DFT results

hexagonal AgAlC2Nb4 [#187] by DFT-PBEsol → unit-cell volume 116.6 Å³, number of formula units Z 1, volume per atom 14.57 Å³
DyAs [Fm-3m] by optB86b-vdW → unit-cell volume (Z = 4) 192.0 Å³, volume per atom 24.00 Å³
triclinic BiBr5ClHgRb [#1] by DFT-PBEsol → unit-cell volume (Z = 1) 336.0 Å³
orthorhombic AsMg2N3 [#36] by PET-OMat-S (machine-learned potential) → unit-cell volume (24 atoms) 297.4 Å³
orthorhombic GeHf2O8Si [#65] by MACE-MPA-0 (machine-learned potential) → unit-cell volume 256.1 Å³, number of atoms in the cell 24
SC16 GaAs [Pa-3] by HISS → unit-cell volume 331.1 Å³, number of formula units Z 8
wolframite-type MgO4W [#13] by rev-vdW-DF2 → unit-cell volume (Z = 2) 132.8 Å³, volume per atom 11.07 Å³
9R Li by DFT-PBEsol → unit-cell volume (hexagonal axes, 9 atoms) 181.7 Å³, volume per atom 20.19 Å³
tetragonal HfIrRuY [#139] by MACE-MPA-0 (machine-learned potential) → unit-cell volume 298.1 Å³, number of atoms in the cell 16, volume per atom 18.63 Å³
MgAg4Bi2 [P42/mnm] by r2SCAN+rVV10 → unit-cell volume 313.9 Å³, number of atoms in the cell 14
TiZr8 [P6/mmm] by OFR2 → unit-cell volume (9 atoms) 197.1 Å³, volume per atom 21.90 Å³
orthorhombic GeNi by DFT-r2SCAN → unit-cell volume (8 atoms) 106.3 Å³
PtIn2 [Fm-3m] by PET-OMat-S (machine-learned potential) → unit-cell volume (12 atoms) 270.5 Å³
orthorhombic In4IrLa2Ru [#38] by DFT-r2SCAN → unit-cell volume 372.8 Å³, number of atoms in the cell 16
cubic AsEr [#225] by CHGNet 0.3.0 (machine-learned potential) (remark: not the ground state) → unit-cell volume 192.4 Å³, number of formula units Z 4
triclinic F2Hg7O6 [#2] by r2SCAN+D4 → unit-cell volume 254.7 Å³, number of formula units Z 1, volume per atom 16.98 Å³
skutterudite Ir2Se3Sn3 by DFT-r2SCAN → unit-cell volume (hexagonal axes) 2202 Å³, number of formula units Z 12, volume per atom 22.94 Å³
rhombohedral CNNaO [#160] by PET-OMAD-S (machine-learned potential) → unit-cell volume (hexagonal axes) 171.6 Å³, number of formula units Z 3
hexagonal AsNiPd [#189] by SevenNet-0 (machine-learned potential) → unit-cell volume (Z = 3) 127.0 Å³, volume per atom 14.11 Å³
cubic Ni4TaTi [#216] by EAM (force field) → unit-cell volume 304.3 Å³, number of formula units Z 4
hexagonal CdLaPt4 [#186] by DFT-r2SCAN → unit-cell volume 227.4 Å³, number of atoms in the cell 12
orthorhombic Au5Zn4 [#71] by DFT-r2SCAN → unit-cell volume 287.6 Å³, number of formula units Z 2
orthorhombic CdCl3FeO [#63] by r2SCAN+U → unit-cell volume (24 atoms) 490.3 Å³, volume per atom 20.43 Å³
tetragonal LaO6RbSn2 [#121] by MACE-MPA-0 (machine-learned potential) → unit-cell volume (Z = 2) 278.4 Å³